Simulation summary

r2SCAN+U+rVV10 run on CrI2F2 (Cmmm) finished: density of electronic states at ε_F = 0.19 per eV per atom
HSE06 run on Ag3SbBr2F6 (C2/m, #12), Ag 3d5/2 level finished: E_B measured from E_VBM = 364.85 eV
HSE06 run on Hf3TiGe7TcF32 (Cm, #8) finished: calculated band-gap energy = 3.5 eV
PET-OMat-S (machine-learned potential) run on CoNi2Mn (R-3m, #166) finished: lowest zone-centre optic mode frequency (negative when imaginary) = 102.0 cm⁻¹
HSE06 run on KLi2CeBr6 (R3, #146) finished: largest magnitude of the magnetisation integrated over one Ce-centred atomic sphere = 0.99 μ_B
HSE06 run on SrAg2PbCl6 (R-3, #148), +1.5% uniaxial deformation along [1-100], cell otherwise fixed finished: lowest zone-centre optic mode frequency (negative when imaginary) = 10.43 cm⁻¹
CHGNet 0.3.0 (machine-learned potential) run on CaPt2AlSn (P4/nmm, #129), [110] axis strained uniaxially by +1% finished: volume = 21 Å^3/atom
r²SCAN run on LaYIn4 (Imm2, #44) finished: ⟨q_Bader⟩(La) = 1.27 e, ⟨q_Bader⟩(Y) = 1.49 e, ⟨q_Bader⟩(In) = -0.69 e